First-principles data

Within DFT-r2SCAN, Hf10NiSnSb4 (I422) is found to have a hull distance of 24 meV/atom, a cohesive energy of 5.63 eV/atom, an electronic density of states at the Fermi level N(E_F) of 0.61 per eV per atom, a γ_band of 22.9 mJ/(mol K²), a ρ of 12.23 g/cm³ and a ΔH_f (incl. SOC) of -0.526 eV/atom. NaPd₃H₂ (No. 65) was studied in DFT-r2SCAN, where its hull distance equals 17 meV/atom, its cohesive energy equals 3.20 eV/atom, its electronic density of states at the Fermi level N(E_F) equals 0.24 per eV per atom, its γ_band equals 3.36 mJ/(mol K²) and its ρ equals 8.36 g/cm³. Cu₆Au₅Si (No. 71) was studied in DFT-r2SCAN, where its hull distance equals 34 meV/atom, its cohesive energy equals 3.79 eV/atom, its electronic density of states at the Fermi level N(E_F) equals 0.26 per eV per atom, its γ_band equals 7.4 mJ/(mol K²), its ρ equals 13.6 g/cm³ and its ΔH_f (incl. SOC) equals -0.032 eV/atom. Within DFT-r2SCAN, Sc₄Bi₂PSe (No. 10) is found to have a hull distance of 80 meV/atom, a cohesive energy of 4.60 eV/atom, an electronic density of states at the Fermi level N(E_F) of 0.39 per eV per atom, a γ_band of 7.28 mJ/(mol K²), a ρ of 6.37 g/cm³ and a ΔH_f (incl. SOC) of -1.266 eV/atom. HfZrZnAl (No. 119) was studied in DFT-r2SCAN, where its hull distance equals 91 meV/atom, its cohesive energy equals 4.61 eV/atom, its electronic density of states at the Fermi level N(E_F) equals 0.72 per eV per atom, its γ_band equals 6.76 mJ/(mol K²), its ρ equals 8.13 g/cm³ and its ΔH_f (incl. SOC) equals -0.331 eV/atom. Within DFT-r2SCAN, Ni₇AlSb₂As₂ (No. 139) is found to have a hull distance of 55 meV/atom, a cohesive energy of 4.20 eV/atom, an electronic density of states at the Fermi level N(E_F) of 0.32 per eV per atom, a γ_band of 9.1 mJ/(mol K²), a ρ of 7.62 g/cm³ and a ΔH_f (incl. SOC) of -0.284 eV/atom. Y4CuO7 (C2/m) was studied in r2SCAN+U, where its hull distance equals 80 meV/atom, its electronic density of states at the Fermi level N(E_F) equals 0.06 per eV per atom, its γ_band equals 1.7 mJ/(mol K²) and its ρ equals 5.71 g/cm³. Within r2SCAN+rVV10, Sc₄Bi₃As (No. 65) is found to have a hull distance of 41 meV/atom, a cohesive energy of 4.45 eV/atom, an electronic density of states at the Fermi level N(E_F) of 0.17 per eV per atom, a γ_band of 3.12 mJ/(mol K²), a ρ of 7.30 g/cm³ and a ΔH_f (incl. SOC) of -0.998 eV/atom. Within r2SCAN+rVV10, Y₄CSb₂ (No. 139) is found to have a hull distance of 30 meV/atom, a cohesive energy of 5.36 eV/atom, an electronic density of states at the Fermi level N(E_F) of 0.71 per eV per atom, a γ_band of 11.69 mJ/(mol K²), a ρ of 5.71 g/cm³ and a ΔH_f (incl. SOC) of -0.980 eV/atom. Within DFT-r2SCAN, CuAl₂Se₃S (No. 1) is found to have a hull distance of 70 meV/atom, a cohesive energy of 3.87 eV/atom, an electronic density of states at the Fermi level N(E_F) of 0.30 per eV per atom, a γ_band of 4.90 mJ/(mol K²) and a ρ of 3.99 g/cm³. Ti₂Ni₅Rh (No. 55) was studied in DFT-r2SCAN, where its hull distance equals 5 meV/atom, its cohesive energy equals 5.26 eV/atom, its electronic density of states at the Fermi level N(E_F) equals 0.52 per eV per atom, its γ_band equals 9.92 mJ/(mol K²) and its ρ equals 8.62 g/cm³. Within r2SCAN+rVV10, Cs₂Au₃Sb₄ (No. 69) is found to have a hull distance of 34 meV/atom, a cohesive energy of 3.02 eV/atom, an electronic density of states at the Fermi level N(E_F) of 0.25 per eV per atom, a γ_band of 5.40 mJ/(mol K²), a ρ of 7.30 g/cm³ and a ΔH_f (incl. SOC) of -0.342 eV/atom. Within DFT-r2SCAN, Ni₆Zn₅Sn (No. 65) is found to have a hull distance of 35 meV/atom, a cohesive energy of 3.42 eV/atom, an electronic density of states at the Fermi level N(E_F) of 0.38 per eV per atom, a γ_band of 10.9 mJ/(mol K²), a ρ of 9.05 g/cm³ and a ΔH_f (incl. SOC) of -0.212 eV/atom. Within DFT-r2SCAN, Mo₃MnAl₂C₂ (No. 156) is found to have a hull distance of 65 meV/atom, a cohesive energy of 5.49 eV/atom, an electronic density of states at the Fermi level N(E_F) of 0.46 per eV per atom, a γ_band of 8.56 mJ/(mol K²) and a ρ of 6.84 g/cm³. Ta6Fe5Co (Immm) was studied in DFT-r2SCAN, where its hull distance equals 43 meV/atom, its cohesive energy equals 6.39 eV/atom, its electronic density of states at the Fermi level N(E_F) equals 0.62 per eV per atom, its γ_band equals 17.5 mJ/(mol K²), its ρ equals 13.72 g/cm³ and its ΔH_f (incl. SOC) equals -0.085 eV/atom. Experiment gives ThBC (P4122) a density of 9.47 g/cm³ (from unit cell). ThBC (No. 91) was studied in DFT-r2SCAN, where its hull distance equals 0.0 meV/atom, its cohesive energy equals 7.16 eV/atom, its electronic density of states at the Fermi level N(E_F) equals 0.33 per eV per atom, its γ_band equals 2.31 mJ/(mol K²), its ρ equals 9.29 g/cm³ and its ΔH_f (incl. SOC) equals -0.581 eV/atom. Sc₃HfPt₂ (No. 26) was studied in DFT-r2SCAN, where its hull distance equals 36 meV/atom, its cohesive energy equals 5.96 eV/atom, its electronic density of states at the Fermi level N(E_F) equals 0.84 per eV per atom, its γ_band equals 11.88 mJ/(mol K²), its ρ equals 9.65 g/cm³ and its ΔH_f (incl. SOC) equals -0.990 eV/atom. Within DFT-r2SCAN, Au₆InSb (No. 139) is found to have a hull distance of 58 meV/atom, a cohesive energy of 3.21 eV/atom, an electronic density of states at the Fermi level N(E_F) of 0.28 per eV per atom, a γ_band of 5.28 mJ/(mol K²), a ρ of 15.23 g/cm³ and a ΔH_f (incl. SOC) of -0.020 eV/atom. TiRhIr₂ (No. 123) was studied in DFT-r2SCAN, where its hull distance equals 0.0 meV/atom, its cohesive energy equals 6.84 eV/atom, its electronic density of states at the Fermi level N(E_F) equals 0.69 per eV per atom, its γ_band equals 6.52 mJ/(mol K²), its ρ equals 15.69 g/cm³ and its ΔH_f (incl. SOC) equals -0.751 eV/atom. Within DFT-r2SCAN, Fe₂Pt₆Au (No. 12) is found to have a hull distance of 77 meV/atom, a cohesive energy of 5.39 eV/atom, an electronic density of states at the Fermi level N(E_F) of 0.68 per eV per atom, a γ_band of 14.49 mJ/(mol K²), a ρ of 18.2 g/cm³ and a ΔH_f (incl. SOC) of -0.176 eV/atom. Within DFT-r2SCAN, PtAu₆In (No. 38) is found to have a hull distance of 65 meV/atom, a cohesive energy of 3.67 eV/atom, an electronic density of states at the Fermi level N(E_F) of 0.34 per eV per atom, a γ_band of 6.40 mJ/(mol K²), a ρ of 17.63 g/cm³ and a ΔH_f (incl. SOC) of -0.086 eV/atom. Within DFT-r2SCAN, Ti₄HgGaN₂ (No. 187) is found to have a hull distance of 4 meV/atom, a cohesive energy of 5.18 eV/atom, an electronic density of states at the Fermi level N(E_F) of 0.45 per eV per atom, a γ_band of 8.40 mJ/(mol K²), a ρ of 7.53 g/cm³ and a ΔH_f (incl. SOC) of -1.245 eV/atom. Within DFT-r2SCAN, ZrMn₆Ge₆ (No. 191) is found to have a hull distance of 4 meV/atom, a cohesive energy of 4.00 eV/atom, an electronic density of states at the Fermi level N(E_F) of 0.27 per eV per atom, a γ_band of 8.3 mJ/(mol K²) and a ρ of 7.74 g/cm³. Within DFT-r2SCAN, Th3Ni2B2C3 (I4/mmm) is found to have a hull distance of 7 meV/atom, a cohesive energy of 6.77 eV/atom, an electronic density of states at the Fermi level N(E_F) of 0.44 per eV per atom, a γ_band of 10.3 mJ/(mol K²), a ρ of 10.01 g/cm³ and a ΔH_f (incl. SOC) of -0.540 eV/atom. Within DFT-r2SCAN, Mg₁₆PdAl₁₂ (No. 160) is found to have a hull distance of 37 meV/atom, a cohesive energy of 2.63 eV/atom, an electronic density of states at the Fermi level N(E_F) of 0.34 per eV per atom, a γ_band of 23.2 mJ/(mol K²) and a ρ of 2.43 g/cm³. Fe₄Ni₃ (No. 139) was studied in DFT-r2SCAN, where its hull distance equals 73 meV/atom, its cohesive energy equals 4.68 eV/atom, its electronic density of states at the Fermi level N(E_F) equals 0.94 per eV per atom, its γ_band equals 15.54 mJ/(mol K²) and its ρ equals 8.29 g/cm³. Li3Pa3Se8 (R-3m) was studied in r2SCAN+rVV10, where its hull distance equals 62 meV/atom, its cohesive energy equals 4.86 eV/atom, its electronic density of states at the Fermi level N(E_F) equals 0.27 per eV per atom, its γ_band equals 8.8 mJ/(mol K²), its ρ equals 5.85 g/cm³ and its ΔH_f (incl. SOC) equals -1.507 eV/atom. YSc₂Fe (No. 123) was studied in DFT-r2SCAN, where its hull distance equals 152 meV/atom, its cohesive energy equals 4.12 eV/atom, its electronic density of states at the Fermi level N(E_F) equals 1.23 per eV per atom, its γ_band equals 11.64 mJ/(mol K²) and its ρ equals 4.29 g/cm³. BaIr2Sn2 (I4/mmm) was studied in DFT-r2SCAN, where its hull distance equals 75 meV/atom, its cohesive energy equals 4.98 eV/atom, its electronic density of states at the Fermi level N(E_F) equals 0.86 per eV per atom, its γ_band equals 10.15 mJ/(mol K²), its ρ equals 10.82 g/cm³ and its ΔH_f (incl. SOC) equals -0.419 eV/atom. Within DFT-r2SCAN, Y₃FeIn₃Ge₂ (No. 189) is found to have a hull distance of 70 meV/atom, a cohesive energy of 4.15 eV/atom, an electronic density of states at the Fermi level N(E_F) of 0.32 per eV per atom, a γ_band of 6.75 mJ/(mol K²) and a ρ of 6.83 g/cm³. Within r2SCAN+rVV10, Ba₂LaSnSe₅ (No. 36) is found to have a hull distance of 41 meV/atom, a cohesive energy of 4.69 eV/atom, an electronic density of states at the Fermi level N(E_F) of 0.06 per eV per atom, a γ_band of 1.35 mJ/(mol K²), a ρ of 5.46 g/cm³ and a ΔH_f (incl. SOC) of -1.838 eV/atom. Ba₂AgAu₄Si₃ (No. 115) was studied in DFT-r2SCAN, where its hull distance equals 67 meV/atom, its cohesive energy equals 3.92 eV/atom, its electronic density of states at the Fermi level N(E_F) equals 0.38 per eV per atom, its γ_band equals 8.9 mJ/(mol K²), its ρ equals 9.49 g/cm³ and its ΔH_f (incl. SOC) equals -0.477 eV/atom.